Calculated properties

Calculations on RaZnO2 (P3_121) with r2SCAN yield a distance to the convex hull of 0.0 meV/atom, an atomization energy per atom of 4.31 eV per atom, a density of 7.57 g cm⁻³ and a formation enthalpy with spin-orbit coupling of -2.161 eV per atom.
With r2SCAN, we obtain for Sm5Ru2O12 (C2/m) (remark: 4f levels left out) a distance to the convex hull of 0.0 meV/atom, a density of 7.18 g cm⁻³ and a non-4f contribution to the total magnetic moment of 0.00 μB per formula unit.